Simulation summary

AgCuVO4 (Pnma, no. 62), temperature: 300 by Boltzmann equation in the hybrid HSE06 (remark: without scattering by spins) => HSE06-BTE ⟨κl⟩ at 300 K 1.54 W/(m K), smallest eigenvalue of κ_lat (HSE06, phonon BTE, T = 300 K) 1.29 W/(m K), max/min LTC anisotropy at 300 K (DFT-HSE06 + BTE) 1.31
BiTaO4 (P-1, no. 2), temperature: 300 by Boltzmann equation in the hybrid HSE06 => HSE06-BTE ⟨κl⟩ at 300 K 1.94 W/(m K), smallest eigenvalue of κ_lat (HSE06, phonon BTE, T = 300 K) 1.73 W/(m K), max/min LTC anisotropy at 300 K (DFT-HSE06 + BTE) 1.28, average phonon linewidth as a percentage of frequency at 300 K from a BTE calculation at the HSE06 level 4.10 %, coherence fraction κC/κL at 300 K (HSE06, BTE) 32.73 %